Task: estimate the PET-MAD-S 1.6 (machine-learned potential) result for α-Ti [P63/mmc] (at 3 GPa).
Answer: lowest zone-centre optic mode frequency (negative when imaginary) 113.2 cm^-1

Task: estimate the HSE06+D3 result for monoclinic Si3H2S [P21/m].
Answer: atomic volume 17.9 Å3/atom